Computed values

orthorhombic Mn5Ga (No. 65) by r2SCAN meta-GGA -> cell volume V 176.3 Å³, number of atoms in the cell 12
monoclinic Pb3GeO4 (No. 8) by rev-vdW-DF2 -> volume of the unit cell (16 atoms) 287.9 Å³